Simulation summary

Within r2SCAN+rVV10, CrAsSe4 (space group C2/m, No. 12) (at 600 K) is found to have a κ-weighted median phonon group velocity for transport along the least conductive direction of 1.1 km/s and a median heat-carrier lifetime in the least thermally conductive direction of 14 ps.
The (100) surface of NiMgSi (space group P4/nmm, No. 129) (5.8 Å film) was studied in DFT (r2SCAN), where its mean distance to the closest neighbouring atom equals 2.387 Å, its height difference between the highest and lowest nuclei in the film equals 4.197 Å and its minimum distance between any two atoms equals 2.217 Å.
Ga3LaGe (space group Cmcm, No. 63) was studied in DFT (r2SCAN), where its 400–700 nm absorption cross section per volume of a sphere in water in the small-particle limit equals 12 μm²/μm³ and its 700–1350 nm absorption cross section per volume of a sphere in water in the small-particle limit equals 3.2 μm²/μm³.
Within DFT (r2SCAN), Na2Zn(PO4)(OH) (space group P21/c) (at 300 K) is found to have an upper cut-off frequency enclosing 90% of the integrated spectral thermal conductivity κ(ω) for 100 nm grains of 168 cm-1.
a KLaO2(0001)/RbNdS2(0001) junction was studied in r2SCAN+rVV10 with HSE06 band edges (remark: 4f levels left out), where its VBO (film relative to the substrate) equals 0.0568 eV and its CBO (film relative to the substrate) equals 2.11 eV.
RhY (space group P63/mmc, No. 194) was studied in hybrid DFT (HSE06), where its calculated band gap equals 0.0 eV.
K2AgVSe4 (space group Fddd) was studied in hybrid DFT (HSE06), where its optical dielectric constant equals 5.16, its index of refraction equals 2.27, its linear birefringence equals 0.302, its optical reflectivity at photon energies below Eg equals 0.151 and its high-frequency polarizability α∞ equals 31.0 Å³ per formula unit.
Substitutional N on the O site in AlSiO3 (space group P-31m, No. 162) was studied in r2SCAN with HSE06 band edges (remark: further charges may be stable), where its charge-state transition level (0/-) referenced to the VBM equals 2.27 eV and its charge-state transition level (0/-) under the CBM equals 4.55 eV.
Within DFT (r2SCAN), praseodymium titanate (Pr2Ti2O7) (space group P21, No. 4) is found to have a V/N of 13 Å^3/atom.
Within AM05, FeTiN (space group P4/nmm, No. 129) (spins parallel) is found to have a density of states within about 0.4 eV of the Fermi energy of 0.655 states/eV per atom, a spin polarisation near the Fermi level of 3.11 % and a maximum local spin moment of 2.048 μB.
Within DFT (r2SCAN), Rh2Ca4Ba (space group Ima2, No. 46) is found to have an electronic DOS at the Fermi energy of 0.58 per eV per atom.
Within DFT-PBEsol, BiZnCsF6 (space group P312, No. 149) (-1.5% biaxial strain in the (10-10) plane) is found to have a frequency of the lowest Γ-point optical mode (negative values denote imaginary frequencies) of -38.50 cm-1, an average high-frequency dielectric constant of 2.349 and a direction-averaged n(0) of 1.533.